DFT results

crystal; space group; method; E_form [eV per atom]
UFeSi2; P21/m; r2SCAN; -0.45
tetragonal LaOsPO; #129; r2SCAN; -2.09
Mg2PtIn2; P4/mmm; r2SCAN; -0.43
TiAlN2; P-4m2; MACE-MPA-0 (machine-learned potential); -1.30
WSiN2; P3m1; r2SCAN; -0.68
orthorhombic Sr₃Cu₂Au₂; #71; PBE; -0.48
rhombohedral CaPt(BO₃)₂; #148; r²SCAN+rVV10; -2.27
tetragonal SrCdSnS₄; #82; r2SCAN; -1.12
K2SeS2; Cmc21; r²SCAN+rVV10; -0.97
BaLa2Ni2O6; I4/mmm; r²SCAN+U; -2.65
BaMo2As2; P-6m2; r²SCAN+rVV10; -0.65
monoclinic HfPtS₄; #10; PBE+D3(BJ); -0.99